Crystal  Symmetry  Case  Functional  Work function [eV]
tantalum rhodium phosphide TaRhP  Pnma  (010) slab, 3.7 Å film  r²SCAN+SOC  4.72